DFT results

Task: estimate the r2SCAN+U shifted to the HSE06 gap result for monoclinic LaCoF7 [P2_1/c, monoclinic].
Answer: E_onset (direct absorption, α = 1/μm) 3.79 eV, calculated blueshift of the absorption onset from the bandgap 0.06 eV, E_onset (direct absorption, α = 10/μm) 4.64 eV, α_dir(589 nm) 0.00 per μm and ideal PCE at 0.5 μm absorber thickness (direct transitions only) 0.2 %

Task: estimate the r2SCAN+rVV10 shifted to the HSE06 gap result for C12H8CaN2O6 [P21/c].
Answer: E_onset (direct absorption, α = 1/μm) 3.87 eV, calculated blueshift of the absorption onset from the bandgap 0.00 eV, E_onset (direct absorption, α = 10/μm) 4.03 eV, α_dir(589 nm) 0.00 per μm and ideal PCE at 0.5 μm absorber thickness (direct transitions only) 0.1 %

Task: estimate the r2SCAN+rVV10 shifted to the HSE06 gap result for monoclinic Na3TmI6 [C2, monoclinic] (remark: 4f levels left out).
Answer: E_onset (direct absorption, α = 1/μm) 4.66 eV, calculated blueshift of the absorption onset from the bandgap 0.22 eV, E_onset (direct absorption, α = 10/μm) 4.80 eV, α_dir(589 nm) 0.00 per μm and ideal PCE at 0.5 μm absorber thickness (direct transitions only) 0.0 %

Q: What does r2SCAN shifted to the HSE06 gap give for palmierite (K2Pb(SO4)2)?
A: The E_onset (direct absorption, α = 1/μm) is 6.27 eV, the calculated blueshift of the absorption onset from the bandgap is 0.21 eV, the E_onset (direct absorption, α = 10/μm) is 6.36 eV, the α_dir(589 nm) is 0.00 per μm and the ideal PCE at 0.5 μm absorber thickness (direct transitions only) is 0.0 %.